- Y3Cu2Al7 [R-3m]: DFT-r2SCAN total magnetic moment 0.00 μB per formula unit
- NiAs-type PtSn [P63/mmc]: DFT-r2SCAN total magnetic moment 0.00 μB per formula unit
- Pr2C2H [C2/c]: DFT-r2SCAN (remark: 4f moments left out) total magnetic moment 0.00 μB per formula unit
- Hf2BBi [P-6m2]: r2SCAN+rVV10 total magnetic moment 0.00 μB per formula unit
- CrNbO4 [I41md]: DFT-PBE (remark: other calculations of this phase find no net moment) total magnetic moment 3.0 μB per formula unit
- Sr2ScNi9 [R-3m]: DFT-r2SCAN total magnetic moment 2.62 μB per formula unit
- Pd3Ag5 [Cmmm]: r2SCAN+rVV10 total magnetic moment 0.00 μB per formula unit
- SrIrPdO6 [P312]: N12 (remark: another spin order may be lower) total magnetic moment 2.98 μB per formula unit